DFT results

Compound  Space group  Method  Result
Ca3Ni7Sn2  R-3m, No. 166  DFT-r2SCAN  ρλ along the worst axis 42.2 ×10⁻¹⁶ Ω m²
BaZn4  I4/mmm, No. 139  DFT-r2SCAN  ρλ along the worst axis 17.9 ×10⁻¹⁶ Ω m²
La6Mg2Ag  C2/m, No. 12  DFT-r2SCAN  ρλ along the worst axis 30.9 ×10⁻¹⁶ Ω m²
Co3Ru  I4/mmm  DFT-r2SCAN  ρλ along the worst axis 9.97 ×10⁻¹⁶ Ω m²; current spin polarization -40 %
Zr2CuP  Amm2, No. 38  DFT-r2SCAN  ρλ along the worst axis 23.8 ×10⁻¹⁶ Ω m²
BaPt3Ga5  Cmcm, No. 63  DFT-r2SCAN  ρλ along the worst axis 46.1 ×10⁻¹⁶ Ω m²
NbCuGe  Pnma, No. 62  DFT-r2SCAN  ρλ along the worst axis 82.4 ×10⁻¹⁶ Ω m²
YCoAl  Pnma, No. 62  DFT-r2SCAN  ρλ along the worst axis 78.6 ×10⁻¹⁶ Ω m²